DFT results

| Formula | Symmetry | Method | Result |
|---|---|---|---|
| MnCo5 | #189 | r2SCAN meta-GGA | Im ε_inter at ħω = 0.5 eV 53; Im ε_inter at ħω = 0.75 eV 41; Im ε_inter at ħω = 1 eV 35; Im ε_inter at ħω = 1.25 eV 33; Im ε_inter at ħω = 1.5 eV 31; Im ε_inter at ħω = 2 eV 28 |
| Hf4AuC2 | Cmcm | r2SCAN meta-GGA | Im ε_inter at ħω = 3 eV 9.2; Im ε_inter at ħω = 5 eV 8.0 |
| WNi4Ir | #216 | r2SCAN meta-GGA | Im ε_inter at ħω = 3 eV 19; Im ε_inter at ħω = 5 eV 7.4 |
| Ta3S4 | #176 | r2SCAN meta-GGA | Im ε_inter at ħω = 0.5 eV 17; Im ε_inter at ħω = 0.75 eV 6.5; Im ε_inter at ħω = 1 eV 3.5; Im ε_inter at ħω = 1.25 eV 5.9; Im ε_inter at ħω = 1.5 eV 17; Im ε_inter at ħω = 2 eV 11 |